Computed values

| Formula | Space group | Case | Method | Surface energy per unit area [J/m2] |
|---|---|---|---|---|
| Ir-Rh-Al compound IrRhAl4 | C2/m | (010) surface, 7.1 Å thick film | GGA-PBEsol | 2.29 |